Computed values

formula & symmetry & method & remark & result \\
\hline
Ag2ZnGeS4 & Pmn21 & r²SCAN+SOC & The undoped crystal's own electrons and holes change the coefficient by 10 μV/K or more up to 10¹⁸ per cm³ at 900 K, and the second set's often at heavier doping and lower temperature too. Those values hang on the gap, and on giving electrons and holes the same relaxation time. r2SCAN usually makes a gap too narrow. HSE06 gives these bands a gap of 1.89 eV & conductivity-to-relaxation-time ratio (undoped, a direction, 900 K) 0.0053 ×10¹⁸ per Ω m s; undoped electrical conductivity over relaxation time along the b axis at 900 K 0.0035 ×10¹⁸ per Ω m s; intrinsic c-axis conductivity normalised by the relaxation time τ at 900 K 0.0036 ×10¹⁸ per Ω m s \\
rhombohedral Ag3 Se3 Y1 & R-3 & HSE06+SOC & - & conductivity-to-relaxation-time ratio (undoped, a direction, 900 K) 0.00039 ×10¹⁸ per Ω m s; intrinsic c-axis conductivity normalised by the relaxation time τ at 900 K 0.00067 ×10¹⁸ per Ω m s \\
Sb16Se21S3 & P-1 & r²SCAN+SOC & The undoped crystal's own electrons and holes change the coefficient by 10 μV/K or more up to 10¹⁸ per cm³ at 900 K, and the second set's often at heavier doping and lower temperature too. Those values hang on the gap, and on giving electrons and holes the same relaxation time. r2SCAN usually makes a gap too narrow & σ/τ (undoped, 600 K) 0.00026 ×10¹⁸ per Ω m s; σ/τ (undoped, 900 K) 0.014 ×10¹⁸ per Ω m s \\
tetragonal Ag2 Ba1 O4 & I41/a & r²SCAN+SOC & The undoped crystal's own electrons and holes change the coefficient by 10 μV/K or more up to 10¹⁹ per cm³ at 900 K, and the second set's often at heavier doping and lower temperature too. Those values hang on the gap, and on giving electrons and holes the same relaxation time. r2SCAN usually makes a gap too narrow; The holes are so heavy that they may hop rather than move in bands, which the calculation assumes & σ/τ (undoped, 600 K) 5e-05 ×10¹⁸ per Ω m s; σ/τ (undoped, 900 K) 0.0047 ×10¹⁸ per Ω m s \\
monoclinic Ca3 Ga2 P4 & C2/c & HSE06+SOC & - & intrinsic σ/τ along the most conductive axis at 900 K 0.00026 ×10¹⁸ per Ω m s; second-highest principal conductivity over scattering time at 900 K without doping 0.00015 ×10¹⁸ per Ω m s; σ_3/τ (undoped, 900 K) 0.00015 ×10¹⁸ per Ω m s \\
hexagonal Au1 Sb1 Yb1 & P63mc & r²SCAN+SOC & The undoped crystal's own electrons and holes change the coefficient by 10 μV/K or more up to 10²¹ per cm³ at 300 K, up to 10²¹ at 600 K and up to 10²¹ at 900 K, and the second set's often at heavier doping and lower temperature too. Those values, of which some even have their sign reversed, hang on the overlap, and on giving electrons and holes the same relaxation time. r2SCAN can close a real gap & σ/τ (undoped, 300 K) 34 ×10¹⁸ per Ω m s; σ/τ (undoped, 600 K) 55 ×10¹⁸ per Ω m s; σ/τ (undoped, 900 K) 86 ×10¹⁸ per Ω m s \\
orthorhombic Ba1 Sn3 Te4 & Cmmm & r²SCAN+SOC & The undoped crystal's own electrons and holes change the coefficient by 10 μV/K or more up to 10¹⁸ per cm³ at 600 K and up to 10¹⁹ at 900 K, and the second set's often at heavier doping and lower temperature too. Those values, of which some even have their sign reversed, hang on the gap, and on giving electrons and holes the same relaxation time. r2SCAN usually makes a gap too narrow. HSE06 gives these bands a gap of 0.41 eV & σ/τ (undoped, 300 K) 0.0046 ×10¹⁸ per Ω m s; σ/τ (undoped, 600 K) 0.16 ×10¹⁸ per Ω m s; σ/τ (undoped, 900 K) 0.86 ×10¹⁸ per Ω m s \\
hexagonal Ag1 Ca1 P1 & P-62m & r²SCAN+SOC & The undoped crystal's own electrons and holes change the coefficient by 10 μV/K or more up to 10¹⁸ per cm³ at 300 K, up to 10¹⁹ at 600 K and up to 10¹⁹ at 900 K, and the second set's often at heavier doping and lower temperature too. Those values hang on the gap, and on giving electrons and holes the same relaxation time. r2SCAN usually makes a gap too narrow. HSE06 gives these bands a gap of 0.18 eV & conductivity-to-relaxation-time ratio (undoped, a direction, 300 K) 0.41 ×10¹⁸ per Ω m s; conductivity-to-relaxation-time ratio (undoped, a direction, 600 K) 1.0 ×10¹⁸ per Ω m s; conductivity-to-relaxation-time ratio (undoped, a direction, 900 K) 1.8 ×10¹⁸ per Ω m s; intrinsic c-axis conductivity normalised by the relaxation time τ at 300 K 2.1 ×10¹⁸ per Ω m s; intrinsic c-axis conductivity normalised by the relaxation time τ at 600 K 3.9 ×10¹⁸ per Ω m s; intrinsic c-axis conductivity normalised by the relaxation time τ at 900 K 5.5 ×10¹⁸ per Ω m s \\
tetragonal Ba2 Bi2 S1 Sr2 & I4/mmm & r²SCAN+SOC & The undoped crystal's own electrons and holes change the coefficient by 10 μV/K or more up to 10¹⁸ per cm³ at 600 K and up to 10¹⁹ at 900 K, and the second set's often at heavier doping and lower temperature too. Those values hang on the gap, and on giving electrons and holes the same relaxation time. r2SCAN usually makes a gap too narrow & σ/τ (undoped, 300 K) 0.00013 ×10¹⁸ per Ω m s; σ/τ (undoped, 600 K) 0.036 ×10¹⁸ per Ω m s; σ/τ (undoped, 900 K) 0.30 ×10¹⁸ per Ω m s \\
AgI & F-43m & r²SCAN+SOC & - & σ/τ (undoped, 900 K) 0.00024 ×10¹⁸ per Ω m s \\
orthorhombic Ag2 Se1 Sn1 Te2 & Cmc21 & r²SCAN+SOC & The undoped crystal's own electrons and holes change the coefficient by 10 μV/K or more up to 10¹⁹ per cm³ at 300 K, up to 10²⁰ at 600 K and up to 10²⁰ at 900 K, and the second set's often at heavier doping and lower temperature too. Those values, of which some even have their sign reversed, hang on the gap, and on giving electrons and holes the same relaxation time. r2SCAN usually makes a gap too narrow. HSE06 gives these bands a gap of 0.37 eV & conductivity-to-relaxation-time ratio (undoped, a direction, 300 K) 0.093 ×10¹⁸ per Ω m s; conductivity-to-relaxation-time ratio (undoped, a direction, 600 K) 0.60 ×10¹⁸ per Ω m s; conductivity-to-relaxation-time ratio (undoped, a direction, 900 K) 1.2 ×10¹⁸ per Ω m s; undoped electrical conductivity over relaxation time along the b axis at 300 K 0.17 ×10¹⁸ per Ω m s; undoped electrical conductivity over relaxation time along the b axis at 600 K 0.97 ×10¹⁸ per Ω m s; undoped electrical conductivity over relaxation time along the b axis at 900 K 2.1 ×10¹⁸ per Ω m s \\
Ba3Cd2Sb4 & C2/m & HSE06+SOC & - & σ_3/τ (undoped, 300 K) 1.5 ×10¹⁸ per Ω m s; σ_3/τ (undoped, 600 K) 1.6 ×10¹⁸ per Ω m s; σ_3/τ (undoped, 900 K) 1.8 ×10¹⁸ per Ω m s \\
monoclinic As1 Sb1 Sn1 Zn1 & Cc & r²SCAN+SOC & The undoped crystal's own electrons and holes change the coefficient by 10 μV/K or more up to 10¹⁸ per cm³ at 300 K, up to 10¹⁹ at 600 K and up to 10¹⁹ at 900 K, and the second set's often at heavier doping and lower temperature too. Those values, of which some even have their sign reversed, hang on the gap, and on giving electrons and holes the same relaxation time. r2SCAN usually makes a gap too narrow. HSE06 gives these bands a gap of 0.45 eV & σ/τ (undoped, 300 K) 0.090 ×10¹⁸ per Ω m s; σ/τ (undoped, 600 K) 0.52 ×10¹⁸ per Ω m s; σ/τ (undoped, 900 K) 1.4 ×10¹⁸ per Ω m s \\
Ca3HfZr2N6 & C2/m & r²SCAN+SOC & The undoped crystal's own electrons and holes change the coefficient by 10 μV/K or more up to 10¹⁸ per cm³ at 900 K, and the second set's often at heavier doping and lower temperature too. Those values hang on the gap, and on giving electrons and holes the same relaxation time. r2SCAN usually makes a gap too narrow. HSE06 gives these bands a gap of 1.38 eV & intrinsic σ/τ along the most conductive axis at 600 K 0.0028 ×10¹⁸ per Ω m s; intrinsic σ/τ along the most conductive axis at 900 K 0.073 ×10¹⁸ per Ω m s; second-highest principal conductivity over scattering time at 600 K without doping 0.0028 ×10¹⁸ per Ω m s; second-highest principal conductivity over scattering time at 900 K without doping 0.073 ×10¹⁸ per Ω m s; σ_3/τ (undoped, 600 K) 0.0021 ×10¹⁸ per Ω m s; σ_3/τ (undoped, 900 K) 0.058 ×10¹⁸ per Ω m s \\
fluorite-type UN2 & - & HSE06+SOC & - & σ/τ (undoped, 900 K) 0.011 ×10¹⁸ per Ω m s \\
Ca3PbH2 & Cmcm & r²SCAN+SOC & The undoped crystal's own electrons and holes change the coefficient by 10 μV/K or more up to 10¹⁸ per cm³ at 300 K, up to 10¹⁹ at 600 K and up to 10²⁰ at 900 K, and the second set's often at heavier doping and lower temperature too. Those values, of which some even have their sign reversed, hang on the gap, and on giving electrons and holes the same relaxation time. r2SCAN usually makes a gap too narrow. HSE06 gives these bands a gap of 0.26 eV & conductivity-to-relaxation-time ratio (undoped, a direction, 300 K) 0.082 ×10¹⁸ per Ω m s; conductivity-to-relaxation-time ratio (undoped, a direction, 600 K) 0.78 ×10¹⁸ per Ω m s; conductivity-to-relaxation-time ratio (undoped, a direction, 900 K) 1.9 ×10¹⁸ per Ω m s; undoped electrical conductivity over relaxation time along the b axis at 300 K 0.030 ×10¹⁸ per Ω m s; undoped electrical conductivity over relaxation time along the b axis at 600 K 0.36 ×10¹⁸ per Ω m s; undoped electrical conductivity over relaxation time along the b axis at 900 K 1.2 ×10¹⁸ per Ω m s \\
monoclinic Ag1 Au1 Se3 Te1 & P21/m & HSE06+SOC & - & σ/τ (undoped, 300 K) 0.0053 ×10¹⁸ per Ω m s; σ/τ (undoped, 600 K) 0.22 ×10¹⁸ per Ω m s; σ/τ (undoped, 900 K) 1.1 ×10¹⁸ per Ω m s \\
monoclinic S3 Sb1 Y1 & P21/m & HSE06+SOC & - & intrinsic σ/τ along the most conductive axis at 900 K 0.0041 ×10¹⁸ per Ω m s; second-highest principal conductivity over scattering time at 900 K without doping 0.0015 ×10¹⁸ per Ω m s; σ_3/τ (undoped, 900 K) 0.00078 ×10¹⁸ per Ω m s \\
B2 TiOs & Pm-3m & HSE06+SOC & - & σ/τ (undoped, 300 K) 210 ×10¹⁸ per Ω m s; σ/τ (undoped, 600 K) 210 ×10¹⁸ per Ω m s; σ/τ (undoped, 900 K) 210 ×10¹⁸ per Ω m s \\
rhombohedral Cr1 K3 Mn1 O8 & R3m & r²SCAN+SOC & The undoped crystal's own electrons and holes change the coefficient by 10 μV/K or more up to 10¹⁹ per cm³ at 900 K, and the second set's often at heavier doping and lower temperature too. Those values hang on the gap, and on giving electrons and holes the same relaxation time. r2SCAN usually makes a gap too narrow. HSE06 gives these bands a gap of 2.05 eV & σ/τ (undoped, 600 K) 0.00041 ×10¹⁸ per Ω m s; σ/τ (undoped, 900 K) 0.014 ×10¹⁸ per Ω m s \\
triclinic Nb2 Se9 & P-1 & HSE06+SOC & - & intrinsic σ/τ along the most conductive axis at 900 K 0.0026 ×10¹⁸ per Ω m s; second-highest principal conductivity over scattering time at 900 K without doping 0.00080 ×10¹⁸ per Ω m s; σ_3/τ (undoped, 900 K) 0.00049 ×10¹⁸ per Ω m s \\
hexagonal ordered W0.5Mo0.5Se2 & P-6m2 & HSE06+SOC & - & conductivity-to-relaxation-time ratio (undoped, a direction, 600 K) 3.9e-05 ×10¹⁸ per Ω m s; conductivity-to-relaxation-time ratio (undoped, a direction, 900 K) 0.0050 ×10¹⁸ per Ω m s; intrinsic c-axis conductivity normalised by the relaxation time τ at 600 K 1.6e-05 ×10¹⁸ per Ω m s; intrinsic c-axis conductivity normalised by the relaxation time τ at 900 K 0.0020 ×10¹⁸ per Ω m s \\
tetragonal Al3 Fe1 & P42/mnm & r²SCAN+SOC & The undoped crystal's own electrons and holes change the coefficient by 10 μV/K or more up to 10¹⁸ per cm³ at 300 K, up to 10¹⁹ at 600 K and up to 10²⁰ at 900 K, and the second set's often at heavier doping and lower temperature too. Those values hang on the gap, and on giving electrons and holes the same relaxation time. HSE06 gives these bands a gap of 0.65 eV & σ/τ (undoped, 300 K) 0.014 ×10¹⁸ per Ω m s; σ/τ (undoped, 600 K) 0.54 ×10¹⁸ per Ω m s; σ/τ (undoped, 900 K) 2.2 ×10¹⁸ per Ω m s \\
triclinic Mg1 Nb4 O10 & P1 & r²SCAN+SOC & The undoped crystal's own electrons and holes change the coefficient by 10 μV/K or more up to 10¹⁹ per cm³ at 600 K and up to 10²⁰ at 900 K, and the second set's often at heavier doping and lower temperature too. Those values, of which some even have their sign reversed, hang on the gap, and on giving electrons and holes the same relaxation time. r2SCAN usually makes a gap too narrow. HSE06 gives these bands a gap of 1.26 eV & intrinsic σ/τ along the most conductive axis at 300 K 0.00020 ×10¹⁸ per Ω m s; intrinsic σ/τ along the most conductive axis at 600 K 0.10 ×10¹⁸ per Ω m s; intrinsic σ/τ along the most conductive axis at 900 K 0.92 ×10¹⁸ per Ω m s; second-highest principal conductivity over scattering time at 300 K without doping 0.00016 ×10¹⁸ per Ω m s; second-highest principal conductivity over scattering time at 600 K without doping 0.094 ×10¹⁸ per Ω m s; second-highest principal conductivity over scattering time at 900 K without doping 0.90 ×10¹⁸ per Ω m s \\
orthorhombic Pt1 S5 Ta1 & Cmcm & r²SCAN+SOC & The undoped crystal's own electrons and holes change the coefficient by 10 μV/K or more up to 10²⁰ per cm³ at 300 K, up to 10²¹ at 600 K and up to 10²¹ at 900 K, and the second set's often at heavier doping and lower temperature too. Those values hang on the overlap, and on giving electrons and holes the same relaxation time. r2SCAN can close a real gap. HSE06 gives these bands no gap & σ/τ (undoped, 300 K) 97 ×10¹⁸ per Ω m s; σ/τ (undoped, 600 K) 100 ×10¹⁸ per Ω m s; σ/τ (undoped, 900 K) 100 ×10¹⁸ per Ω m s \\
Sr3AlAs3 & Cmce & HSE06+SOC & - & σ/τ (undoped, 900 K) 0.00043 ×10¹⁸ per Ω m s \\
Sr4AsNTe & Cmcm & r²SCAN+SOC & The undoped crystal's own electrons and holes change the coefficient by 10 μV/K or more up to 10¹⁹ per cm³ at 900 K, and the second set's often at heavier doping and lower temperature too. Those values hang on the gap, and on giving electrons and holes the same relaxation time. r2SCAN usually makes a gap too narrow. HSE06 gives these bands a gap of 1.13 eV & σ/τ (undoped, 600 K) 0.0067 ×10¹⁸ per Ω m s; σ/τ (undoped, 900 K) 0.11 ×10¹⁸ per Ω m s \\
orthorhombic Bi3 O7 Sc1 & C2221 & HSE06+SOC & - & conductivity-to-relaxation-time ratio (undoped, a direction, 300 K) 0.50 ×10¹⁸ per Ω m s; conductivity-to-relaxation-time ratio (undoped, a direction, 600 K) 4.3 ×10¹⁸ per Ω m s; conductivity-to-relaxation-time ratio (undoped, a direction, 900 K) 11 ×10¹⁸ per Ω m s; undoped electrical conductivity over relaxation time along the b axis at 300 K 0.20 ×10¹⁸ per Ω m s; undoped electrical conductivity over relaxation time along the b axis at 600 K 1.5 ×10¹⁸ per Ω m s; undoped electrical conductivity over relaxation time along the b axis at 900 K 3.3 ×10¹⁸ per Ω m s \\
orthorhombic Ca1 In4 Ir1 & Pmma & HSE06+SOC & - & conductivity-to-relaxation-time ratio (undoped, a direction, 300 K) 160 ×10¹⁸ per Ω m s; conductivity-to-relaxation-time ratio (undoped, a direction, 600 K) 160 ×10¹⁸ per Ω m s; conductivity-to-relaxation-time ratio (undoped, a direction, 900 K) 160 ×10¹⁸ per Ω m s; undoped electrical conductivity over relaxation time along the b axis at 300 K 410 ×10¹⁸ per Ω m s; undoped electrical conductivity over relaxation time along the b axis at 600 K 400 ×10¹⁸ per Ω m s; undoped electrical conductivity over relaxation time along the b axis at 900 K 400 ×10¹⁸ per Ω m s \\
antiperovskite Sc3InC & Pm-3m & r²SCAN+SOC & The undoped crystal's own electrons and holes change the coefficient by 10 μV/K or more up to 10²⁰ per cm³ at 300 K, up to 10²⁰ at 600 K and up to 10²¹ at 900 K, and the second set's often at heavier doping and lower temperature too. Those values, of which some even have their sign reversed, hang on the overlap, and on giving electrons and holes the same relaxation time. r2SCAN can close a real gap. HSE06 gives these bands no gap & σ/τ (undoped, 300 K) 10 ×10¹⁸ per Ω m s; σ/τ (undoped, 600 K) 13 ×10¹⁸ per Ω m s; σ/τ (undoped, 900 K) 18 ×10¹⁸ per Ω m s \\
orthorhombic Nb1 Rh1 Si1 & Pnma & HSE06+SOC & - & σ/τ (undoped, 300 K) 63 ×10¹⁸ per Ω m s; σ/τ (undoped, 600 K) 65 ×10¹⁸ per Ω m s; σ/τ (undoped, 900 K) 68 ×10¹⁸ per Ω m s \\
TlAlSe2 & I4/mcm & r²SCAN+SOC & The undoped crystal's own electrons and holes change the coefficient by 10 μV/K or more up to 10¹⁸ per cm³ at 600 K and up to 10¹⁹ at 900 K, and the second set's often at heavier doping and lower temperature too. Those values hang on the gap, and on giving electrons and holes the same relaxation time. r2SCAN usually makes a gap too narrow. HSE06 gives these bands a gap of 0.79 eV & σ/τ (undoped, 600 K) 0.011 ×10¹⁸ per Ω m s; σ/τ (undoped, 900 K) 0.15 ×10¹⁸ per Ω m s \\